W on Bi's site in Sr2Bi2O7 (space group Imma) (site 4d at 0.25 0.25 0.75) was studied in DD-RSH-CAM (remark: further charges may be stable), where its transition level above valence band (+1/0) equals 2.64 eV and its transition level below conduction band (+1/0) equals 0.01 eV.

Within DD-RSH-CAM, Br vacancy in WOBr4 (space group I4) (remark: further charges may be stable) is found to have a transition level above valence band (+1/0) of 1.87 eV and a transition level below conduction band (+1/0) of 0.40 eV.

A H interstitial ($\mathrm{H_{i}}$) in zinc-blende indium(III) phosphide (space group F$\bar{4}$3m) was studied in HSE06, where its transition level above valence band (+1/-1) equals 1.33 eV and its transition level below conduction band (+1/-1) equals 0.03 eV.

Within r2SCAN with HSE06 band edges, the Cd vacancy (VCd) in CdPdF$_{6}$ (space group R$\bar{3}$) (remark: further charges may be stable) is found to have a transition level above valence band (0/-1) of 1.69 eV, a transition level below conduction band (0/-1) of 2.39 eV, a transition level above valence band (-1/-2) of 2.31 eV and a transition level below conduction band (-1/-2) of 1.77 eV.

Hf vacancy in HfS3 (space group P21/m) was studied in r2SCAN+rVV10 with HSE06 band edges, where its transition level above valence band (-1/-2) equals 1.33 eV and its transition level below conduction band (-1/-2) equals 0.64 eV.

A Zr-on-Sr antisite (ZrSr) in Sr$_{6}$ZrO$_{8}$ (space group Fm$\bar{3}$m) was studied in HSE06 (remark: further charges may be stable), where its transition level above valence band (+2/+1) equals 4.54 eV and its transition level below conduction band (+2/+1) equals 0.76 eV.

N replacing O (NO) in MgCoBO$_{4}$ (space group Pnma) (on the 4c site with fractional coordinates (0.42, 0.25, 0.25)) was studied in DD-RSH-CAM, where its transition level above valence band (0/-1) equals 3.69 eV and its transition level below conduction band (0/-1) equals 3.47 eV.

B replacing Si (BSi) in glassy SiO$_{2}$ (averaged over sites) was studied in HSE06 (remark: this method failed its lab check; a learned potential made the glass; HSE06 spreads holes too much in silica), where its transition level above valence band (0/-1) equals 2.50 eV and its transition level below conduction band (0/-1) equals 4.99 eV.

Within HSE06, Ag vacancy in Ag2CdGeTe2Se2 (space group C2) is found to have a transition level above valence band (0/-1) of 0.05 eV and a transition level below conduction band (0/-1) of 0.74 eV.

La replacing Sr (LaSr) in Sr$_{2}$MgSb$_{2}$ (space group Cmc2$_{1}$) (site 4a: 0 0.03 0) was studied in r2SCAN+rVV10 with HSE06 band edges, where its transition level above valence band (+1/0) equals 1.34 eV and its transition level below conduction band (+1/0) equals 0.02 eV.

Within HSE06, interstitial H in wollastonite (CaSiO3) (space group P-1) is found to have a transition level above valence band (+1/-1) of 4.56 eV and a transition level below conduction band (+1/-1) of 2.10 eV.

Within DD-RSH-CAM, K replacing Ba (KBa) in Ba$_{3}$TiS$_{5}$ (space group I4/mcm) (site multiplicity 8, Wyckoff letter h, frac. coords 0.16 0.66 0) is found to have a transition level above valence band (+1/-1) of 0.62 eV and a transition level below conduction band (+1/-1) of 2.10 eV.

Within r2SCAN with HSE06 band edges, Cl replacing S (ClS) in CoSbS$_{3}$ (space group Pnma) (on the 4c site with fractional coordinates (0.18, 0.25, 0.49)) is found to have a transition level above valence band (+1/0) of 1.04 eV and a transition level below conduction band (+1/0) of 0.01 eV.

Within HSE06, a Mg-on-Sn antisite (MgSn) in Mg$_{2}$SnGeN$_{4}$ (space group Pmn2$_{1}$) is found to have a transition level above valence band (0/-1) of 0.86 eV, a transition level below conduction band (0/-1) of 1.87 eV, a transition level above valence band (-1/-2) of 1.39 eV and a transition level below conduction band (-1/-2) of 1.34 eV.

Si replacing Ga (SiGa) in Sr$_{3}$Ga$_{2}$O$_{6}$ (space group I4/mmm) was studied in r2SCAN with HSE06 band edges, where its transition level above valence band (+1/0) equals 2.83 eV and its transition level below conduction band (+1/0) equals 0.02 eV.

Si replacing B (SiB) in K$_{2}$Zr(BO$_{3}$)$_{2}$ (space group R$\bar{3}$m) was studied in DD-RSH-CAM (remark: further charges may be stable), where its transition level above valence band (+1/-1) equals 4.75 eV and its transition level below conduction band (+1/-1) equals 2.85 eV.

Within HSE06, W replacing Ta (WTa) in Li$_{5}$TaO$_{5}$ (space group C2/m) is found to have a transition level above valence band (+1/0) of 3.55 eV, a transition level below conduction band (+1/0) of 1.82 eV, a transition level above valence band (0/-1) of 4.44 eV and a transition level below conduction band (0/-1) of 0.92 eV.

N on P's site in beta-RuP4 (space group P-1) (site 2i at 0.27 0.43 0.45) was studied in HSE06, where its transition level above valence band (0/-1) equals 1.58 eV and its transition level below conduction band (0/-1) equals 0.35 eV.

N replacing O (NO) in Li$_{2}$C$_{6}$H$_{4}$O$_{8}$S$_{2}$·2H$_{2}$O (space group P$\bar{1}$) (Wyckoff site 2i, x = 0.11, y = 0.86, z = 0.65) was studied in DD-RSH-CAM (remark: further charges may be stable), where its transition level above valence band (+1/0) equals 0.58 eV, its transition level below conduction band (+1/0) equals 5.53 eV, its transition level above valence band (0/-1) equals 2.70 eV and its transition level below conduction band (0/-1) equals 3.40 eV.

Within r2SCAN with HSE06 band edges, Br on Se's site in HgBeSe2 (space group Pna21) (site 4a at 0.05 0.6 0.67) (remark: further charges may be stable) is found to have a transition level above valence band (+1/-1) of 1.84 eV and a transition level below conduction band (+1/-1) of 0.08 eV.

F replacing Se (FSe) in Al$_{4}$C$_{2}$SeS (space group I$\bar{4}$) was studied in HSE06, where its transition level above valence band (+1/0) equals 2.24 eV and its transition level below conduction band (+1/0) equals 0.04 eV.

Within HSE06, Hf replacing Y (HfY) in Gd2S3-type yttrium(III) oxide (space group Pnma) (on the 4c site with fractional coordinates (0.26, 0.25, 0.95)) is found to have a transition level above valence band (+1/0) of 4.26 eV and a transition level below conduction band (+1/0) of 0.02 eV.

Within r2SCAN+rVV10 with HSE06 band edges, O on Br's site in ThNBr (space group P4/nmm) is found to have a transition level above valence band (+1/-1) of 1.06 eV and a transition level below conduction band (+1/-1) of 2.56 eV.

A H interstitial ($\mathrm{H_{i}}$) in CdAlAsSe (space group R3m) was studied in HSE06, where its transition level above valence band (+1/-1) equals 1.41 eV and its transition level below conduction band (+1/-1) equals 0.60 eV.